tetragonal NaAlTe2 in #122 was studied in PET-MAD-S 1.6 (machine-learned potential), where its conventional cell volume equals 540.3 Å³, its number of atoms in the cell equals 16 and its volume per atom equals 33.77 Å³.

monoclinic Zr4PtPd3Si4 in #6 was studied in PET-OMat-S (machine-learned potential), where its conventional cell volume (12 atoms) equals 199.0 Å³.